Calculated properties

Ba3P2Se8 [P21/c], point defect As_Se, 4e (0.12, 0.55, 0.15); r²SCAN+rVV10 with HSE06 band edges; transition level above valence band (+2/+1): 0.08 eV; transition level below conduction band (+2/+1): 1.95 eV; transition level above valence band (+1/0): 0.83 eV; transition level below conduction band (+1/0): 1.21 eV; transition level above valence band (0/-1): 0.87 eV; transition level below conduction band (0/-1): 1.16 eV
B2Cd2O5 [P-1], point defect H_i; HSE06; transition level above valence band (+1/-1): 3.84 eV; transition level below conduction band (+1/-1): 0.51 eV